DFT results

FeIn11Mo12O48 in Cmmm by r²SCAN+U (remark: the magnetic order is undecided) -> total magnetic moment 7.00 μB/formula unit
Bi4Fe3MnO12 in P1 by r²SCAN+U -> total magnetic moment 1.0 μB per formula unit
Na3La2PuTe6 in C2/m by r²SCAN+rVV10 -> total magnetic moment 0.00 μB/formula unit
monoclinic LaTaO4 in P21/c by HSE06 -> total spin moment 0.00 μB per formula unit
Bi3Ho10In3 in P-62m by r²SCAN+rVV10 (remark: 4f moments left out; the magnetic order is undecided) -> magnetic moment 0.82 μB/formula unit
barium azide (Ba(N3)2) in I422 by r2SCAN -> total magnetic moment 0.00 μB/formula unit
SrTiO3 in R-3 by r²SCAN+U+rVV10 -> net magnetic moment 0.00 μB per formula unit
Ac2FeNaS6 in Fm-3m by BEEF-vdW (remark: another spin order may be lower) -> magnetic moment 2.86 μB per formula unit
NiGe64 in R-3m by r2SCAN -> total spin moment 0.00 μB/formula unit
Ga2GeSi3P2 in R3m by r2SCAN -> total magnetic moment per formula unit 0.00 Bohr magnetons
Rb4PbBr6 in R-3c by r²SCAN+rVV10 -> net moment 0.00 μB/formula unit
IrSc5 in C2/m by r2SCAN -> total magnetic moment 0.00 μB/formula unit
Li3MnN2 in Pn-3m by r2SCAN -> total magnetic moment 0.00 μB per formula unit
InTe3Y4 in Cmmm by r2SCAN -> total spin moment 0.00 μB/formula unit
C3Cr4Nb2 in P4/nmm by r2SCAN (remark: the magnetic order is undecided) -> total magnetic moment per formula unit 0.00 μB
C4Ca5U in C2 by PBE -> magnetic moment per formula unit 0.00 μB
Cd2SnO4 in Pbam by r2SCAN -> total spin moment per formula unit 0.00 μB
AlO7TaW in P63mc by r²SCAN+rVV10 -> net magnetic moment 0.00 μB per formula unit
IIrTe in P3m1 by r²SCAN+rVV10 -> magnetic moment 0.00 μB per formula unit
TiTaN2 in R3m by r2SCAN -> total magnetic moment per formula unit 0.00 Bohr magnetons
MgCrSi4O10 in P4/ncc by TASK (remark: other calculations of this phase find no net moment) -> net magnetic moment 4.00 μB per formula unit
Ga2RuTh in Cmcm by r2SCAN -> net moment 0.00 μB/formula unit
Ag2HgGeS4 in Pc by HSE06 -> total spin moment per formula unit 0.00 μB
kesterite Ag2Se4SiZn by HSE06 -> net magnetic moment 0.00 μB per formula unit
GdNaO2 in I41/amd by PBE -> magnetic moment 0.00 μB per formula unit
CoMoSi in Pnma by r2SCAN -> total spin moment 0.89 μB/formula unit
Mg2O12Te3Zn in Pbcn by HSE06 -> total spin moment 0.00 μB per formula unit
AsCrLaO6 in Cc by r²SCAN+U -> total spin moment 0.00 μB/formula unit
GaInN2 in R3m by HSE06 -> total spin moment per formula unit 0.00 μB
Co6Rh in Cmcm by PBEsol (remark: doubtful; another spin order may be lower) -> magnetic moment 11.06 μB per formula unit
fluorite-type niobium dihydride in Fm-3m by r2SCAN -> total spin moment per formula unit 0.00 μB
chalcopyrite zinc silicon arsenide by r²SCAN+rVV10 -> magnetic moment 0.00 μB per formula unit